Calculated properties

* Al5As2P3 (R3m, rhombohedral): SCAN+rVV10 unit-cell volume (hexagonal axes, 30 atoms) 637.9 Å³
* Zr2NbPd9 (P4/mmm, tetragonal): r²SCAN unit-cell volume (12 atoms) 189.6 Å³
* LaAu (Pm-3m, cubic): LDA unit-cell volume 49.78 Å³, number of formula units Z 1
* PdNi (P-3m1, trigonal): EAM (force field) unit-cell volume 52.78 Å³, number of atoms in the cell 4
* La3Cu4Sn4 (Immm, orthorhombic): r²SCAN unit-cell volume 503.8 Å³, number of atoms in the cell 22, volume per atom 22.90 Å³
* Pt3NiCu8 (Pmmm, orthorhombic): GGA-PBEsol unit-cell volume 148.1 Å³, number of formula units Z 1, volume per atom 12.34 Å³
* layered perovskite strontium orthotitanate: GGA-PBEsol unit-cell volume (14 atoms) 187.3 Å³
* Ti3MoGa2 (P2/m, monoclinic): r2SCAN+SOC unit-cell volume 93.54 Å³, number of atoms in the cell 6
* AuTaSe (C2/m, monoclinic): r2SCAN+rVV10 unit-cell volume 2520 Å³, number of formula units Z 44, volume per atom 19.09 Å³
* tellurium disulfide (TeS2) (R-3m, rhombohedral): r2SCAN+D3(BJ) unit-cell volume (hexagonal axes, 9 atoms) 222.9 Å³, volume per atom 24.77 Å³
* LiMg7 (P-6m2): PET-OMAD-S (machine-learned potential) unit-cell volume (Z = 1) 175.5 Å³, volume per atom 21.94 Å³
* In2Al5As4P3 (R3m, rhombohedral): GGA-PBEsol unit-cell volume (hexagonal axes) 973.9 Å³, number of formula units Z 3, volume per atom 23.19 Å³
* Ti2ZrMoSe3S5 (Cm, monoclinic): rVV10 unit-cell volume (Z = 2) 513.6 Å³
* MoGeSi (P2_1/m, monoclinic): PET-OMat-S (machine-learned potential) unit-cell volume 182.2 Å³, number of formula units Z 4
* K2TaNbO6 (Amm2): GGA-PBEsol unit-cell volume 392.7 Å³, number of formula units Z 2
* ZrScRu (Pmmm, orthorhombic): r2SCAN-L unit-cell volume (Z = 4) 230.5 Å³